Computed values

1. Ag4CuAl5 (P-6m2): MS-PBEl volume per atom 16 Å^3/atom
2. Ti4Cr3LaO12 (Im-3): r2SCAN+U enthalpy of formation -3.0 eV/atom
3. B5N4As (I-4m2): SevenNet-l3i5 (machine-learned potential) (remark: doubtful: it relaxed to a cell whose proportions differ from the given one's by over 8%) elastic constant C44 124.7 GPa, Hill-averaged Poisson ratio 0.291, hardness (Vickers, empirical estimate) 20.85 GPa, longitudinal sound velocity vl (polycrystalline) 10.43 km/s, vt (polycrystal) 5.659 km/s, elastic Debye temperature θD 976.9 K
4. PuInSc2O8 (Cmmm): r2SCAN m*h,∥c 1.6 m_e, effective hole mass parallel to a 2.4 m_e, hole effective mass along [010] 8.7 m_e
5. Bi2Ru2O7(110) [Fd-3m]/TiPtGe(110) [F-43m] interface: r2SCAN+rVV10 with HSE06 band edges (remark: this method failed a lab check: a barrier's change between two metals on one substrate) n-type SBH 1.26 eV, p-type SBH 0.24 eV
6. Mg2CdZnSeS3 (Cm): PBEsol+D3(BJ) (remark: doubtful: it includes the strain energy of another functional's geometry) enthalpy of formation -1.0 eV/atom
7. MnCuO3 (P-1): PBEsol+U frequency of the strongest IR mode 499 cm⁻¹, IR intensity of the most intense mode 977 km/mol, total infrared absorption intensity 3821 km/mol, ωLO,max 681 cm⁻¹
8. Ag2EuKTe4 (P4mm): r2SCAN+rVV10 local magnetic moment on Eu 6.82 μB
9. olivine-type calcium orthogermanate: HSE06 with spin-orbit coupling minimum direct gap minus fundamental gap from HSE06 with spin-orbit coupling 0.09 eV, Eg(HSE06) − Eg(HSE06+SOC) 0.00 eV
10. Sn3NO4F3 (R3), at 2.5 GPa: PBEsol (remark: without LO-TO splitting) highest Γ-point phonon frequency 1334 cm⁻¹
11. Mo2SeS3 (P3m1): r2SCAN+rVV10 κ_lat along the a axis at 300 K from the phonon Boltzmann equation in r2SCAN 82.01 W/(m·K), lattice thermal conductivity along the b axis at 300 K (BTE, r2SCAN) 82.01 W/(m·K), c-axis κ_lat at 300 K from first-principles Boltzmann transport (r²SCAN) 1.80 W/(m·K), Λ at κ_cum/κL = 0.5 (r2SCAN phonon BTE, 300 K) 149.5 nm, mean κ_lat at 300 K with no phonon–isotope scattering (r2SCAN phonon BTE) 64.17 W/(m·K), 4-phonon to total scattering rate ratio for heat-carrying modes (phonon BTE, r2SCAN, 300 K) 1.8 %
12. Pnma SrRuO3(010) on Cmcm YGe3(010): r2SCAN+rVV10 work of separation 5.32 J/m2, smallest cross-interface atomic separation 2.15 angstrom, interfacial contact potential 2.08 eV
13. Sr11Sb10 (I4/mmm): r2SCAN+rVV10 saturation magnetisation μ_0M_s 0.014 T, spin polarization at the Fermi level 29 %
14. C10H13N5O4 (P21): r2SCAN+rVV10 first-neighbor distance r(C–N) 1.35 angstrom
15. Sn2ZrTe6 (P-31m): BEEF-vdW (remark: doubtful: it relaxed to a cell whose proportions differ from the given one's by over 8%) lowest q = 0 optical phonon frequency ν_opt (minus sign if imaginary) 12.14 cm⁻¹
16. Ru5CoNb2B2 (P4/mbm): r2SCAN average Bader volume of Nb 12.6 Å^3, average Bader volume of Co 10.8 Å^3, average Bader volume of Ru 15.2 Å^3, average Bader volume of B 7.1 Å^3
17. γ-Si3N4 (Fd-3m), interstitial N: HSE06 (remark: further charges may be stable) transition level (+/3+) above Ev 1.48 eV, transition level (+/3+) below Ec 3.27 eV, donor level (0/+) above Ev 1.81 eV, donor ionization energy (0/+) 2.94 eV, acceptor ionization energy (-/0) 2.41 eV, acceptor level (-/0) below Ec 2.34 eV
18. Ti2Cr2La2CaO12 (C2): r2SCAN+U first-neighbor distance r(Cr–O) 1.85 angstrom, first-neighbor distance r(Ti–O) 1.90 angstrom, first-neighbor distance r(La–O) 2.45 angstrom, first-neighbor distance r(Ca–O) 2.48 angstrom
19. RhPb contact on N-terminated diamond(100): r2SCAN with HSE06 band edges (remark: this method failed its lab check) n-type SBH 3.28 eV, p-type SBH 2.02 eV
20. Ru8La3P8 (P4/mmm): r2SCAN average Bader volume of La 21.4 Å^3, average Bader volume of Ru 16.9 Å^3, average Bader volume of P 18.7 Å^3
21. AlLaSrSiO6 (F-43m), (211) slab: r2SCAN surface formation energy 1.3 J/m2
22. Nb4Ti4C5N3 (R-3m): r2SCAN enthalpy of formation -1.2 eV/atom
23. RuO2(110) [P4_2/mnm]/ZrSiO4(100) [I4_1/amd] interface: r2SCAN+rVV10 with HSE06 band edges (remark: this method failed a lab check: a barrier's change between two metals on one substrate) n-type SBH 3.50 eV, p-type SBH 2.99 eV
24. Ni2W (P6/mmm), (10-10) slab, film 14.0 angstroms in thickness: PBEsol+SOC electron work function 4.9 eV
25. CsHF (C2/m): SOGGA lowest q = 0 optical phonon frequency ν_opt (minus sign if imaginary) 35.96 cm⁻¹, mean electronic dielectric constant ε∞ 2.218, long-wavelength index of refraction (isotropic average) 1.489
26. SnTiFeO6 (P2): r2SCAN+U+rVV10 enthalpy of formation -2.2 eV/atom
27. C32H34B2N4O4 (P-1): r2SCAN+rVV10 shifted to the HSE06 gap index of refraction at 589 nm for light polarized 16° from the c-axis 1.51, refractive index at 589 nm in a direction 37° from the a axis 2.00, refractive index at 589 nm in a direction 53° from the a axis 2.51
28. Ga2Sc6O (Fm-3m): MACE-MPA-0 (machine-learned potential) enthalpy of formation -1.0 eV/atom
29. SnGd2S5 (Pbam): r2SCAN bulk modulus B0 82 GPa
30. AuKSe2O8 (P-1): PBEsol (remark: doubtful) hole effective mass (harmonic mean over directions) 4.246 m_e, 50th-percentile optical transition energy 6.980 eV
31. Cs2Am(AsO4)2 (I41/amd): r2SCAN opposite-spin valence band edge below the VBM 0.32 eV, absolute difference between majority- and minority-spin CBM energies 2.11 eV
32. ZnAl2S4 (Fd-3m), (111) surface, ending in half a plane of Al over S: r2SCAN change in distance of the outermost Al atoms from the slab midplane on relaxation -2.01 angstrom